First-principles data

With PBE, we obtain for CaSnNP in R3m a unit cell volume (hexagonal axes) of 216.4 Å³, a number of formula units Z of 3 and a volume per atom of 18.04 Å³.

With rev-vdW-DF2, we obtain for Ga$_{3}$BP$_{3}$Bi in Amm2 a unit cell volume (16 atoms) of 329.0 Å³.